intermetallic Ni₂Pt₈Ga in C2/m
functional: r²SCAN+SOC
anisotropy constant K: 2.58 MJ/m³
magneto-crystalline anisotropy energy E_MCA: 1.3 meV per magnetic atom
anisotropy field: 25 T
dimensionless magnetic hardness (κ): 6.96
theoretical limit of the magnetic energy product (BH)_max: 13 kJ/m³
magnetization due to electron spin: 0.26 T

NdMn2 in Ama2
functional: r²SCAN
V/N: 21.4 Å3/atom

calcium scandium nickel phosphide (Ca₂ScNi₇P₃) in I-4m2
functional: r²SCAN
reflectance at 450 nm: 48 %
reflectance at 550 nm: 49 %
reflectance at 633 nm: 54 %
reflectance at 650 nm: 56 %

Ca6Cu2Sn7 in C2/m
functional: r²SCAN
reflectance at 450 nm: 50 %
reflectance at 550 nm: 48 %
reflectance at 633 nm: 46 %
reflectance at 650 nm: 46 %